| crystal | space group | method | result |
|---|---|---|---|
| CaFeCO2 | P4/mmm | rev-vdW-DF2 | cell volume 54.91 Å³; number of atoms in the cell 5; volume per atom 10.98 Å³ |
| Fe2PtMn2Ni2 | #12 | MACE-MPA-0 (machine-learned potential) | cell volume (Z = 2) 174.9 Å³; volume per atom 12.49 Å³ |
| In2B2N2SbAs | #8 | HISS | cell volume 250.0 Å³; number of formula units Z 2 |
| Zr3Ta3Si2Ge | #189 | PET-OMAD-S (machine-learned potential) | cell volume 160.0 Å³; number of atoms in the cell 9 |
| Zr2Pt2GaBi | #122 | HSE06 hybrid DFT | cell volume (24 atoms) 507.5 Å³ |
| Ba2RuTaO6 | #123 | DFT (PBE) | cell volume 136.9 Å³; number of formula units Z 1 |
| Li2PbGeS4 | #12 | DFT (PBE) | cell volume 334.1 Å³; number of formula units Z 2; volume per atom 20.88 Å³ |
| AuIn2 | #42 | r2SCAN meta-GGA | cell volume (72 atoms) 1785 Å³; volume per atom 24.79 Å³ |
| La2Hf2O7 pyrochlore | - | r2SCAN meta-GGA | cell volume 1249 Å³; number of formula units Z 8; volume per atom 14.19 Å³ |
| K4Se3S | #156 | AM05 | cell volume 269.0 Å³; number of formula units Z 1 |
| HoOs2 | #194 | r2SCAN meta-GGA | cell volume (Z = 4) 211.8 Å³; volume per atom 17.65 Å³ |
| Y6MoO12 | R-3 | r2SCAN meta-GGA | cell volume (hexagonal axes, 57 atoms) 768.7 Å³ |
| KMo6N9 | #189 | r2SCAN meta-GGA | cell volume (Z = 1) 209.3 Å³ |
| Mg4Nb4Fe3RuNi4 | #215 | BEEF-vdW | cell volume 228.8 Å³; number of formula units Z 1 |
| Hg3Te2Cl2 | #199 | vdW-DF-cx | cell volume 763.5 Å³; number of atoms in the cell 28; volume per atom 27.27 Å³ |
| Na2Ga2S3Se | C2 | HSE06 hybrid DFT | cell volume 383.5 Å³; number of formula units Z 2 |